First-principles data

Q: What does PBEsol give for Mg2RuH6 (Fm-3m, no. 225) (-1% uniaxial strain along [111])?
A: The volume is 8 Å³/atom.

Q: What does r²SCAN give for ReZr/a-Al2O3 (remark: a learned potential made the glass)?
A: The work function of the parted electrode is 3.26 eV and the unrelaxed work of separation is 3.13 J/m².

Task: estimate the HSE06+D3 result for α-HgS.
Answer: computed smallest direct gap 2.615 eV
Measurements on it find a band gap of 2.1 eV (cinnabar (alpha), direct).

Q: What does r²SCAN give for ZrWRh6 (P4/mmm)?
A: The formation energy is -0.5 eV/atom.

Task: estimate the r²SCAN+rVV10 with HSE06 band edges result for a HfO2(111) [Fm-3m]/LuNbO4(22-1) [C2/c] junction.
Answer: valence offset (film less substrate) 0.553 eV and conduction offset (film less substrate) 0.782 eV

Q: What does HSE06+SOC give for holes in Cu2SiS3 (Imm2, no. 44)?
A: The Seebeck coefficient at 600 K (doping 1e+18 per cm³) is 645 μV/K, the Seebeck coefficient at 600 K (doping 1e+19 per cm³) is 447 μV/K, the Seebeck coefficient at 600 K (doping 1e+20 per cm³) is 249 μV/K and the Seebeck coefficient at 600 K (doping 1e+21 per cm³) is 68 μV/K.

Q: What does r²SCAN+rVV10 give for amorphous Hf83Al17 oxynitride with 5% N (remark: a learned potential made the glass)?
A: The harmonic heat capacity (100 K) is 0.119 J/(g K), the harmonic heat capacity (150 K) is 0.178 J/(g K), the harmonic heat capacity (200 K) is 0.226 J/(g K), the harmonic heat capacity (250 K) is 0.263 J/(g K), the harmonic heat capacity (300 K) is 0.291 J/(g K) and the harmonic heat capacity (400 K) is 0.326 J/(g K).

Q: What does HSEsol give for LaSeO3F(100) (P-1, no. 2) (9.2 Å film)?
A: The computed smallest direct gap is 5.882 eV.

Q: What does r²SCAN give for CaNi6Sb4 (P-6m2, no. 187)?
A: The colour CIELAB (L*) is 72, the colour CIELAB (a*) is 0.00, the colour CIELAB (b*) is 3 and the colour CIELAB (C*) is 3.

Q: What does rev-vdW-DF2 give for NbNi5 (F-43m, no. 216) (at 6 GPa)?
A: The density of states within about 0.2 eV of the Fermi level is 0.739 states/eV per atom.

Task: estimate the r²SCAN+rVV10 result for Rb2Sc2PaSe6 (C2/m, no. 12).
Answer: energy above hull 0.0 meV/atom, cohesive energy 4.83 eV/atom, density 4.75 g/cm³ and formation energy with spin-orbit coupling -1.812 eV/atom

Task: estimate the r²SCAN+SOC result for YMgInS4 (Imma, no. 74) (remark: The undoped crystal's own electrons and holes change the coefficient by 10 μV/K or more up to 10¹⁸ per cm³ at 900 K, and the second set's often at heavier doping and lower temperature too. Those values hang on the gap, and on giving electrons and holes the same relaxation time. r2SCAN usually makes a gap too narrow. HSE06 gives these bands a gap of 1.69 eV).
Answer: undoped Seebeck coefficient (a, 600 K) -756 μV/K, undoped Seebeck coefficient (a, 900 K) -486 μV/K, undoped Seebeck coefficient (b, 600 K) -663 μV/K, undoped Seebeck coefficient (b, 900 K) -450 μV/K, undoped Seebeck coefficient (c, 600 K) -676 μV/K and undoped Seebeck coefficient (c, 900 K) -458 μV/K

Task: estimate the PBEsol result for In7Te10 (R32, no. 155) (at 1.5 GPa).
Answer: mean electron effective mass 0.10 m_e

Q: What does r²SCAN give for LuYO2(O2) (Cm, no. 8)?
A: The hole Frohlich coupling is 3.86, the hole polaron binding is 268 meV and the mean longitudinal polar phonon is 66 meV.

Task: estimate the r²SCAN+rVV10 result for Cs2Pb2USe6 (C2/m, no. 12).
Answer: field gradient Vzz (U) 6.40 ×10²¹ V/m² and field gradient's asymmetry (U) 0.38

Task: estimate the r²SCAN with HSE06 band edges result for Co replacing La (CoLa) in hexagonal La2O3 (P-3m1, no. 164).
Answer: unpaired electrons (charge +4) 0.00, unpaired electrons (charge +3) 1, unpaired electrons (charge +2) 0.00, unpaired electrons (charge +1) 5, unpaired electrons (charge 0) 4 and unpaired electrons (charge -1) 3

Q: What does PBEsol+DMFT give for CoNiPt2 (Pmmm) (1 + 1 superlattice)?
A: The largest lasting moment of a d shell in the paramagnet is 1.221 μB, the largest instantaneous moment of a d shell is 1.766 μB and the mass enhancement of the quasiparticles is 2.298.

Task: estimate the LDA result for MoCo3 (I4/mmm, no. 139).
Answer: density of states within about 0.2 eV of the Fermi level 1.181 states/eV per atom, mean Fermi velocity 2.268 10⁵ m/s, spin polarisation near the Fermi level -11.81 % and largest spin moment on one atom 0.756 μB

Q: What does HSE06 give for Ce4HfO10 (R-3m, no. 166)?
A: The computed least direct gap is 3.21 eV, the computed band gap with spin-orbit coupling is 3.09 eV and the computed least direct gap with spin-orbit coupling is 3.14 eV.

Q: What does r²SCAN give for a neutral Bi monovacancy (VBi) in Ca4Bi2O9 (P-3c1, no. 165) (Bi-rich)?
A: The unrelaxed formation energy is 11.26 eV and the change of net moment is 1 μB.

Q: What does r²SCAN give for Mg4Ir3Zn (I4/mmm, no. 139)?
A: The colour CIELAB (L*) is 84, the colour CIELAB (a*) is 0.00, the colour CIELAB (b*) is 9 and the colour CIELAB (C*) is 9.

Task: estimate the PBEsol result for Au4GeBi2S (I-42m, no. 121) (on the lattice of In4GeBi2S) (remark: without LO-TO splitting).
Answer: highest zone-center phonon frequency 158 cm-1

Q: What does r²SCAN give for Sc3Ru2Cd (P4/mmm)?
A: The interband ε2 (0.5 eV) is 69, the interband ε2 (0.75 eV) is 25, the interband ε2 (1 eV) is 12, the interband ε2 (1.25 eV) is 13, the interband ε2 (1.5 eV) is 13 and the interband ε2 (2 eV) is 12.

Task: estimate the r²SCAN+rVV10 result for Ta3NiO8 (Cm, no. 8).
Answer: density of states within about 0.4 eV of the Fermi level 0.161 states/eV per atom, spin polarisation near the Fermi level -25.86 % and largest spin moment on one atom 1.667 μB

Task: estimate the r²SCAN result for Mn2Hf3Si4 (C2/m, no. 12) (+2.25% biaxial strain in the (001) plane) (remark: doubtful).
Answer: energy relative to the unstrained cell 16.25 meV/atom

Q: What does r²SCAN with HSE06 band edges give for Co replacing Li (CoLi) in Li3BN2 (P2_1/c, no. 14) (site 4e at 0.24 0.21 0.31)?
A: The unpaired electrons (charge +2) is 4, the unpaired electrons (charge +1) is 3, the unpaired electrons (charge 0) is 2, the unpaired electrons (charge -1) is 1 and the unpaired electrons (charge -2) is 0.00.

Q: What does r²SCAN give for the (21-31) surface of LuMn3B2 (P6/mmm)?
A: The surface energy is 2.3 J/m2.

Task: estimate the r²SCAN, by a search for non-collinear orders result for Na3FeSc2Ir2O9 (R3m, no. 160).
Answer: net moment with spins free to turn 0.00 μB per formula unit

Task: estimate the r²SCAN+rVV10 result for the (001) surface of CsAlBr4 (Pnma) (ending in Br over Br and CsBr2).
Answer: outer atoms move out from slab middle (Br) 0.11 Å

Task: estimate the r²SCAN result for LaMgCo2Ge2 (P4mm, no. 99).
Answer: states at the Fermi level 0.52 per eV per atom

Task: estimate the LDA result for Hf2TiS4Se2 (P3m1, no. 156) (remark: doubtful: it includes the strain energy of another functional's geometry).
Answer: formation energy -1.5 eV/atom

Q: What does vdW-DF-cx give for Al4P2AsSb (Amm2, no. 38) (+0.75% biaxial strain in the (001) plane)?
A: The computed band gap is 0.5 eV.